Simulation summary

SrZnCr(PO4)2 (P-1)
functional: r²SCAN+U
nearest-neighbour P–O distance: 1.51 Å
nearest-neighbour Zn–O distance: 1.95 Å
nearest-neighbour Cr–O distance: 2.00 Å
nearest-neighbour Sr–O distance: 2.51 Å

Ca3In2Ga2 (C2/m, no. 12)
functional: r²SCAN
first-neighbor distance r(Ga–Ga): 2.45 Å
nearest-neighbour In–Ga distance: 2.73 Å
nearest-neighbour Ca–Ga distance: 3.16 Å

LiAgMn2Br6 (R3, no. 146)
functional: r²SCAN+U+rVV10
nearest-neighbour Mn–Br distance: 2.66 Å
nearest-neighbour Li–Br distance: 2.67 Å
nearest-neighbour Ag–Br distance: 2.73 Å

Ca3LaSe4 (Cmmm, no. 65)
functional: r²SCAN+rVV10
nearest-neighbour Ca–Se distance: 2.93 Å
nearest-neighbour La–Se distance: 3.01 Å

SrNiSb (P-6m2, no. 187)
functional: r²SCAN+rVV10
nearest-neighbour Ni–Sb distance: 2.49 Å
nearest-neighbour Sr–Ni distance: 3.40 Å

Sr8NiZn2 (C2/m, no. 12)
functional: r²SCAN+rVV10
first-neighbor distance r(Zn–Zn): 2.69 Å
nearest-neighbour Sr–Ni distance: 2.87 Å
nearest-neighbour Sr–Zn distance: 3.22 Å

CuNi2IrO6 (R3, no. 146)
functional: r²SCAN+U
nearest-neighbour Ir–O distance: 1.94 Å
nearest-neighbour Cu–O distance: 1.97 Å
nearest-neighbour Ni–O distance: 1.99 Å

BaPuCl4 (C2/c, no. 15)
functional: r²SCAN+rVV10
nearest-neighbour Pu–Cl distance: 2.93 Å
nearest-neighbour Ba–Cl distance: 3.13 Å

AgZnGa2 (Pmna)
functional: r²SCAN
nearest-neighbour Zn–Ga distance: 2.66 Å
nearest-neighbour Ag–Ga distance: 2.68 Å

Nb4AuC2As (P-6m2)
functional: r²SCAN
nearest-neighbour Nb–C distance: 2.18 Å
nearest-neighbour Nb–As distance: 2.65 Å
nearest-neighbour Nb–Au distance: 2.89 Å

Li2Ac3OsO9 (P-3m1, no. 164)
functional: r²SCAN
nearest-neighbour Os–O distance: 1.88 Å
nearest-neighbour Li–O distance: 1.99 Å
nearest-neighbour Ac–O distance: 2.48 Å

CaNiAs2 (Cmcm, no. 63)
functional: r²SCAN
nearest-neighbour Ni–As distance: 2.31 Å
nearest-neighbour Ca–As distance: 3.07 Å

Ti4RhIn3 (P4/mmm, no. 123)
functional: r²SCAN
nearest-neighbour Ti–Rh distance: 2.69 Å
first-neighbor distance r(In–In): 2.95 Å
first-neighbor distance r(Ti–Ti): 2.95 Å

RaAm(CO3)2F (R-3m, no. 166)
functional: r²SCAN
nearest-neighbour C–O distance: 1.28 Å
nearest-neighbour Am–F distance: 2.34 Å
nearest-neighbour Ra–O distance: 2.91 Å

Pd3Cu2Au6 (P-1, no. 2)
functional: r²SCAN
nearest-neighbour Pd–Cu distance: 2.71 Å
nearest-neighbour Cu–Au distance: 2.74 Å
nearest-neighbour Pd–Au distance: 2.76 Å
first-neighbor distance r(Au–Au): 2.77 Å

HfTiFeRu (P4mm)
functional: r²SCAN
nearest-neighbour Ti–Fe distance: 2.63 Å
nearest-neighbour Ti–Ru distance: 2.67 Å
nearest-neighbour Hf–Fe distance: 2.71 Å

YMnCoSi2 (I-4m2)
functional: r²SCAN
nearest-neighbour Co–Si distance: 2.36 Å
nearest-neighbour Mn–Si distance: 2.36 Å
nearest-neighbour Y–Si distance: 3.00 Å

CaLa2Mg3 (P4/mmm, no. 123)
functional: r²SCAN
nearest-neighbour La–Mg distance: 3.42 Å
nearest-neighbour Ca–Mg distance: 3.45 Å

BaCr(PO4)2 (C2/m, no. 12)
functional: r²SCAN
nearest-neighbour P–O distance: 1.51 Å
nearest-neighbour Cr–O distance: 1.83 Å
nearest-neighbour Ba–O distance: 2.77 Å

SrLaGaGe (Amm2, no. 38)
functional: r²SCAN
nearest-neighbour Ga–Ge distance: 2.65 Å
nearest-neighbour La–Ge distance: 3.23 Å
nearest-neighbour Sr–Ga distance: 3.26 Å

elpasolite-type K2NaGaF6
functional: r²SCAN
nearest-neighbour Ga–F distance: 1.89 Å
nearest-neighbour Na–F distance: 2.21 Å
nearest-neighbour K–F distance: 2.91 Å

SbTeCl (P3m1)
functional: r²SCAN+rVV10
nearest-neighbour Sb–Cl distance: 2.93 Å
nearest-neighbour Sb–Te distance: 2.95 Å

Ba2Ir2GaSn3 (Cm, no. 8)
functional: r²SCAN
nearest-neighbour Ir–Ga distance: 2.57 Å
nearest-neighbour Ir–Sn distance: 2.70 Å
nearest-neighbour Ba–Ir distance: 3.34 Å

Y2Zr3Rh2 (C2/m)
functional: r²SCAN
nearest-neighbour Zr–Rh distance: 2.65 Å
nearest-neighbour Y–Rh distance: 3.09 Å

NaOsH2Br8 (C2/m, no. 12)
functional: r²SCAN+rVV10
nearest-neighbour H–Br distance: 1.45 Å
nearest-neighbour Os–Br distance: 2.46 Å
nearest-neighbour Na–Br distance: 2.89 Å

Yb2CuGe6 (Amm2, no. 38)
functional: r²SCAN
nearest-neighbour Cu–Ge distance: 2.34 Å
first-neighbor distance r(Ge–Ge): 2.47 Å
nearest-neighbour Yb–Ge distance: 2.99 Å

Ba3SrB24 (P4/mmm, no. 123)
functional: r²SCAN
first-neighbor distance r(B–B): 1.70 Å
nearest-neighbour Sr–B distance: 3.10 Å
nearest-neighbour Ba–B distance: 3.13 Å

Y2ScHf3N6 (C2/m, no. 12)
functional: r²SCAN
nearest-neighbour Hf–N distance: 2.21 Å
nearest-neighbour Sc–N distance: 2.34 Å
nearest-neighbour Y–N distance: 2.37 Å

CuZnF5 (C2/c)
functional: r²SCAN
nearest-neighbour Cu–F distance: 1.87 Å
nearest-neighbour Zn–F distance: 1.90 Å

LiLaNpO5 (C2/c)
functional: r²SCAN+U
nearest-neighbour Li–O distance: 1.97 Å
nearest-neighbour Np–O distance: 1.98 Å
nearest-neighbour La–O distance: 2.35 Å

Hf4Sb2AsP (P-3m1, no. 164)
functional: r²SCAN
nearest-neighbour Hf–P distance: 2.58 Å
nearest-neighbour Hf–As distance: 2.65 Å
nearest-neighbour Hf–Sb distance: 2.91 Å

SrYAu2Zn2 (P-3m1, no. 164)
functional: r²SCAN
nearest-neighbour Au–Zn distance: 2.62 Å
nearest-neighbour Y–Au distance: 3.08 Å
nearest-neighbour Sr–Zn distance: 3.42 Å